Calculated properties

r2SCAN gives Sr8Ag2Si in Cm a calculated band gap of 0.00 eV.
r2SCAN gives Ag3PaF8 in I4/mmm a hole mass (in the ab plane) of 10 m_e and a hole mass (along c) of 17 m_e.
r2SCAN gives crystalline MoNi on amorphous ZrO2 with 2 O/nm² between them (remark: a learned potential made the glass; this method failed its lab check) an effective work function of 4.142 eV.
r2SCAN predicts that In2SnTeO8 in Cmmm has a calculated least direct gap of 1.36 eV and a calculated band gap with spin-orbit coupling of 1.37 eV.
r2SCAN predicts that LaIr4Zn in P-6m2 has a colour CIELAB (L*) of 81, a colour CIELAB (a*) of 1, a colour CIELAB (b*) of 5 and a colour CIELAB (C*) of 5.
r2SCAN gives HfAu4In in C2/m an elastic constant (C46) of -1.1 GPa.
r²SCAN+rVV10 gives grossite CaAl4O7 (100) with a hexagonal La10Si8O3 (10-10) overlayer a shortest distance across of 1.78 Å and an interface dipole of 0.407 eV.
MACE-MPA-0 (machine-learned potential) gives Ag2AuIn in P4/mmm (keeping the Pd2AuIn lattice) a lowest optical phonon at the zone centre (negative if imaginary) of 76.26 cm⁻¹.
r2SCAN predicts that a (10-1)-oriented Rb3NaTiO4 surface in P21/c (Na-terminated, with Rb beneath, from the bulk band edges) has a surface electron affinity of 0.00 eV.
r²SCAN+U+rVV10 gives Cs2KVI6 in C2/m a site moments (V) of 1.99 μB.
r2SCAN predicts that Ta2OsB2 in P4/mnc has an energy of formation of -0.71 eV per atom.
rVV10 predicts that PdGeSe4 in P2/m has a lowest optical phonon at the zone centre (negative if imaginary) of 79.95 cm⁻¹.
r²SCAN with spin–orbit coupling gives HfNi3Pt4 in I4/mmm a spin magnetisation of 0.29 T.
r2SCAN gives amorphous Zr60Al23Ni17 (remark: a learned potential made the glass) a density of 6.108 g/cm³, a mean coordination of 12.123, a mean bond length of 3.006 Å and a formation energy of -0.265 eV/atom.
r²SCAN+rVV10 gives Ag2GaAlTe4 in I-4 an electron mass (in the ab plane) of 0.13 m_e and an electron mass (along c) of 0.13 m_e.
r²SCAN+rVV10 gives Rb2BaSnTe4 in I-42m a hole mass (in the ab plane) of 0.98 m_e and a hole mass (along c) of 3.4 m_e.